Crystal, Space group, System, Method, Remark, Result
Cd2HgMgTe4, Pmm2, -, PBEsol, doubtful, average electronic part of the relative permittivity 9.185; n∞ (orientational average) 3.031
Pd2MnSn, Fm-3m, transition: Curie, r2SCAN, -, local magnetic moment size in the magnetically disordered state relative to the ordered state 101 %; pressure change ΔP induced by magnetic disorder 0.3 GPa
HfGd2S5, Pnma, -, r2SCAN, -, ∂Eg/∂p -16.4 meV/GPa; computed slope of Eg versus the natural logarithm of volume 1.45 eV; computed volume deformation potential of the minimum direct band gap 1.45 eV; logarithmic volume derivative of the magnetic moment 0.01; modulus of hydrostatic compression 88.0 GPa
PaSc3Tl3S8, R-3m, 600 K, r2SCAN+rVV10, -, phonon thermal conductivity (κph) 0.69 W/m-K; lattice thermal conductivity κl in the absence of isotopic disorder 0.69 W/m-K; polycrystalline lattice thermal conductivity (100 nm grain size) 0.65 W/m-K; lattice thermal diffusivity 0.42 mm²/s; constant-volume heat capacity 1.62 MJ/(m³ K); heat-capacity-weighted anharmonic linewidth-to-frequency ratio in percent 6.0
Si, -, substitutional Bi impurity adjacent to a native Si interstitial (Bi_{Si}–Si_{i}), HSE06, -, defect magnetic moment μ in the q = +3 state 0 μB; defect magnetic moment μ in the q = +1 state 0 μB; defect magnetic moment μ in the q = 0 state 1 μB; defect magnetic moment μ in the q = -1 state 0 μB
RhLa6Se3S2, C2/m, -, r2SCAN+rVV10, -, stiffness coefficient c44 65.2 GPa; stiffness coefficient c55 28.1 GPa; stiffness coefficient c66 28.9 GPa; stiffness coefficient c15 7.9 GPa; stiffness coefficient c25 -7.4 GPa; stiffness coefficient c35 -5.7 GPa
Al3B3Sb4As2, P3m1, "(0001) biaxial strain, ε = -1.6%", LDA, -, N(E) within ~0.4 eV of EF 0.142 states/eV per atom
Sr3Ba3As4P2, P-62m, electron carriers, HSE06 with spin–orbit coupling, -, "Seebeck coefficient (1e+18 cm⁻³ doping, 600 K) -510 μV K⁻¹; Seebeck coefficient (1e+19 cm⁻³ doping, 600 K) -315 μV K⁻¹; Seebeck coefficient (1e+20 cm⁻³ doping, 600 K) -146 μV K⁻¹; Seebeck coefficient (1e+21 cm⁻³ doping, 600 K) -58 μV K⁻¹"